DFT results

Sc5Si3 (space group P63/mcm) was studied in r2SCAN, where its bare Drude plasma energy equals 1.87 eV, its minimum unscreened plasma energy over polarizations equals 1.79 eV, its lowest plasmon energy equals 15.49 eV, its percentage of solar radiation absorbed by an opaque slab equals 49 %, its T_vis of a 10 nm film equals 24 % and its width of the hyperbolic region equals 0.00 eV.
FeCo6Zn (space group P-6m2, #187) was studied in r2SCAN, where its bare Drude plasma energy equals 5.36 eV, its minimum unscreened plasma energy over polarizations equals 5.13 eV, its lowest plasmon energy equals 12.39 eV, its plasmonic FOM (−Re ε/Im ε) at 633 nm equals 0.23, its percentage of solar radiation absorbed by an opaque slab equals 30 % and its T_vis of a 10 nm film equals 16 %.
Ti2Ir5Si (space group Pbam, #55) was studied in r2SCAN, where its bare Drude plasma energy equals 2.74 eV, its minimum unscreened plasma energy over polarizations equals 2.15 eV, its percentage of solar radiation absorbed by an opaque slab equals 44 %, its T_vis of a 10 nm film equals 12 %, its width of the hyperbolic region equals 0.00 eV and its average interband dielectric loss factor ε″ over the 800–2500 nm band equals 26.
Within r2SCAN, MgCuAu4Zn2 (space group R-3m, #166) is found to have a bare Drude plasma energy of 7.93 eV, a minimum unscreened plasma energy over polarizations of 6.87 eV, a plasmonic FOM (−Re ε/Im ε) at 633 nm of 1.7, a percentage of solar radiation absorbed by an opaque slab of 19 %, a T_vis of a 10 nm film of 33 % and a width of the hyperbolic region of 0.00 eV.
La4Pt3Ga16 (space group P4/mmm, #123) was studied in r2SCAN, where its bare Drude plasma energy equals 3.12 eV, its minimum unscreened plasma energy over polarizations equals 1.97 eV, its lowest plasmon energy equals 13.83 eV, its plasmonic FOM (−Re ε/Im ε) at 633 nm equals 0.07, its percentage of solar radiation absorbed by an opaque slab equals 39 % and its T_vis of a 10 nm film equals 16 %.
Within r2SCAN, PrCuSn2 (space group Cmcm) is found to have a bare Drude plasma energy of 3.09 eV, a minimum unscreened plasma energy over polarizations of 2.17 eV, a lowest plasmon energy of 13.20 eV, a plasmonic FOM (−Re ε/Im ε) at 633 nm of 0.15, a percentage of solar radiation absorbed by an opaque slab of 40 % and a T_vis of a 10 nm film of 22 %.
Pd6Au2Zn (space group C2/m, #12) was studied in r2SCAN, where its bare Drude plasma energy equals 4.39 eV, its minimum unscreened plasma energy over polarizations equals 3.90 eV, its plasmonic FOM (−Re ε/Im ε) at 633 nm equals 0.54, its percentage of solar radiation absorbed by an opaque slab equals 33 %, its T_vis of a 10 nm film equals 25 % and its width of the hyperbolic region equals 0.00 eV.
Within r2SCAN, Ni2AuGe4 (space group R-3m) is found to have a bare Drude plasma energy of 5.77 eV, a minimum unscreened plasma energy over polarizations of 4.15 eV, a lowest plasmon energy of 17.18 eV, a plasmonic FOM (−Re ε/Im ε) at 633 nm of 0.13, a percentage of solar radiation absorbed by an opaque slab of 36 % and a T_vis of a 10 nm film of 18 %.